1. YPdSi in Imm2, no. 44: r2SCAN energy of formation -1.05 eV per atom
2. Sr5P4 in Cmce, no. 64: HSE06+SOC undoped Seebeck coefficient (a, 900 K) 7 μV/K, undoped Seebeck coefficient (b, 900 K) -124 μV/K, undoped Seebeck coefficient (c, 900 K) 104 μV/K
3. largely disordered AlZr on amorphous Al2O3 with 4.5 O/nm² between them: r²SCAN with HSE06 band edges (remark: a learned potential made the glass; doubtful) hole barrier 4.699 eV
4. Pm-3m Ni3Si(110) on Cmc21 Sr2Nb2O7(010): r²SCAN+rVV10 (remark: this method failed a lab check: work of separation) work of separation 1.31 J/m²
5. SrMnSeO6 in P312, no. 149: MACE-MPA-0+D3(BJ) (machine-learned potential) lowest optical phonon at the zone centre (negative if imaginary) 122.3 cm⁻¹
6. Lu2AsO2 in I4/mmm, no. 139: PBEsol energy of formation -2.68 eV per atom
7. K5FeO4 in Pbca, no. 61: r²SCAN+U net moment 0.00 μB per atom
8. full-Heusler Mn2VSi: r2SCAN density 7.03 g/cm³, energy above competing phases -22 meV/atom, cohesive energy 4.35 eV/atom, states at Fermi level 0.44 per eV per atom
9. Hf2Ni3AgAl2 in P3m1, no. 156: r2SCAN permittivity at 633 nm (ε1) 8.3, permittivity at 633 nm (ε2) 13
10. Ta12O29 in C2/m, no. 12: r2SCAN bulk modulus 196 GPa
11. kyanite (Al2SiO5), holes: HSE06+SOC highest power factor over relaxation time (300 K) 12 ×10¹⁰ W/(m K² s), highest power factor over relaxation time (600 K) 19 ×10¹⁰ W/(m K² s), highest power factor over relaxation time (900 K) 22 ×10¹⁰ W/(m K² s)
12. Nd3Ga in Pm-3m: r2SCAN resistivity rise at 300 K 0.34 % per K, resistivity at 77 K 30 μΩ cm, resistivity of 8nm wire along best of three axes at 300 K 140 μΩ cm, current weighted mean free path at 300 K 1.1 nm, Drude lifetime at 300 K 2.2 fs, electronic thermal conductivity by Wiedemann Franz at 300 K 5.6 W/(m K)